Within Boltzmann equation in r2SCAN+U, Al2MoO6 (aluminum molybdenum oxide) (No. 136) is found to have a share of the lattice thermal conductivity that is tunnelling between modes at 300 K by the Boltzmann equation in r2SCAN+U of 5.61 %, a ratio of the best direction's lattice thermal conductivity to the worst's at 300 K by the Boltzmann equation in r2SCAN+U of 1.17, a lattice thermal conductivity in its worst direction at 300 K by the Boltzmann equation in r2SCAN+U of 11.45 W/(m K), a mean width of the phonons, as a share of their frequency, at 300 K by the Boltzmann equation in r2SCAN+U of 1.85 % and a mean lattice thermal conductivity in r2SCAN+U at 300 K of 12.8 W/(m K). N(Se) in LiInSe2 (lithium indium diselenide) (No. 33) (Wyckoff position 4a (0.08, 0.63, 0.38)) was studied in r2SCAN+rVV10 with HSE06 band edges, where its transition level above valence band (0/-1) equals 1.00 eV and its transition level below conduction band (0/-1) equals 1.66 eV. Sc4Mo2Al3C3 (scandium molybdenum aluminum carbide) (No. 15) was studied in r2SCAN meta-GGA, where its resistivity times mean free path along worst axis equals 71.5 ×10⁻¹⁶ Ω m². Within r2SCAN+rVV10, CuSe6Cl2 (P-1) is found to have an energy above hull of 29 meV/atom, a cohesive energy of 2.79 eV/atom and a density of 4.50 g/cm³. Within r2SCAN meta-GGA, Va(O)× in Ba2Nb5O9 (barium niobium oxide) (No. 123) (O-rich environment, lattice site 2h, frac. coords 0.5 0.5 0.16) is found to have a formation energy of 6.43 eV. RbK2InCl4 (P2/m) was studied in DFT-LDA, where its lowest optical phonon at the zone centre (negative if imaginary) equals 40.26 cm⁻¹. Ag2HgGeTe4 (No. 82) (T/K = 300) was studied in r2SCAN+rVV10, where its frequency below which heat is carried (50%) equals 24 cm-1 and its frequency below which heat is carried (90%) equals 79 cm-1. Cs3AsS4 (cesium tetrathioarsenate) (No. 217) was studied in r2SCAN+rVV10, where its density equals 3.54 g/cm³, its energy above competing phases equals 78 meV/atom and its cohesive energy equals 3.25 eV/atom. Within HSE06 hybrid DFT, RaLa2ZnS5 (radium lanthanum zinc sulfide) (No. 140) is found to have a calculated least direct gap of 2.36 eV, a calculated band gap with spin-orbit coupling of 2.28 eV and a calculated least direct gap with spin-orbit coupling of 2.37 eV. titanium tin carbide MAX phase was studied in r2SCAN meta-GGA, where its superconducting temperature at other mu star (0.10) equals 0.00 K and its superconducting temperature at other mu star (0.16) equals 0.00 K. Within r2SCAN+rVV10, C8H8N8O7 (No. 2) is found to have a nearest neighbours (H–N) of 1.02 Å, a nearest neighbours (C–H) of 1.08 Å, a nearest neighbours (O–N) of 1.23 Å, a nearest neighbours (C–O) of 1.24 Å, a nearest neighbours (N–N) of 1.27 Å and a nearest neighbours (C–N) of 1.32 Å. Within r2SCAN meta-GGA, Pr3Ni4Ga4 intermetallic (No. 217) (remark: 4f moments left out) is found to have a largest atomic moment of 0.26 μB, a magnetisation of 0.08 T, a size of the spin polarisation at Fermi level of 57 % and a lead of parallel spins over the best other order of 11 meV per magnetic atom. A (110)-oriented surface of La2WO6 (lanthanum tungsten oxide) (No. 31) (terminated by O over 2 O, half a plane of W, La2O, 2 O, O and LaO2) was studied in r2SCAN meta-GGA, where its surface energy equals 0.85 J/m2. Zr2O(PO4)2 (zirconium oxide phosphate) (No. 64) was studied in r2SCAN meta-GGA, where its mean on site force constant (Zr) equals 382 N/m, its mean on site force constant (P) equals 1023 N/m and its mean on site force constant (O) equals 342 N/m. N(O) in WO2Cl2 (tungsten dichloride dioxide) (No. 26) (Wyckoff position 2a (0, 0.49, 0.48)) was studied in DD-RSH-CAM (remark: further charges may be stable), where its transition level above valence band (+3/+2) equals 1.70 eV, its transition level below conduction band (+3/+2) equals 2.94 eV, its transition level above valence band (+2/-1) equals 2.46 eV and its transition level below conduction band (+2/-1) equals 2.18 eV. Within r2SCAN meta-GGA, a dilute Ca dopant in TiSb2 (titanium diantimonide) (No. 140) (remark: it replaces Ti) is found to have a heat of solution at saturation of 1.56 eV and a change of volume of 19.3 Å³ per solute atom. A (110)-oriented surface of Sr4Mg5La intermetallic (No. 123) (film thickness 11.5 Å) was studied in r2SCAN meta-GGA, where its surface energy equals 0.56 J/m2. AgIrBr6 (silver iridium bromide) (No. 12) was studied in r2SCAN+rVV10, where its width of hyperbolic range equals 0.46 eV and its mean interband ε2 from 800 to 2500 nm equals 7.5. Within r2SCAN+U shifted to the HSE06 gap, K2Cr3Cl2F6 (No. 14) is found to have a refractive index at long wavelengths of 1.57, an electronic permittivity of 2.45, a refractive index at 589 nm of 1.58, a birefringence at long wavelengths of 0.059, a birefringence at 589 nm of 0.065 and a Abbe number of 47. Within r2SCAN meta-GGA, Mg4MnB10 (magnesium manganese boride) (No. 191) is found to have an elastic constant (C11) of 455 GPa, an elastic constant (C12) of 82.4 GPa, an elastic constant (C13) of 21.1 GPa, an elastic constant (C33) of 316 GPa and an elastic constant (C44) of 75.5 GPa. Within HSE06+D3(BJ), ZrSnSe2Te2 (No. 12) is found to have a calculated band gap of 0.00 eV. Within r2SCAN meta-GGA, the (110) surface of Ag2HgSiS4 (Pmn21) (ending in Hg over S) is found to have a tensile surface stress averaged over directions of 0.0 N/m. Within PBEsol+DMFT at 600 K with a fixed double counting, YCr2SiC (Cmcm) (double counting: fixed, bands: pbesol, kelvin: 600) is found to have a magnetic ions' share of the states at the poorer edge of the gap by DMFT, taken as 0 if there is no gap or a wide band sets it of 0.00 %. Within r2SCAN meta-GGA, Ni2ZnAl intermetallic (No. 123) is found to have a highest phonon energy of 48 meV.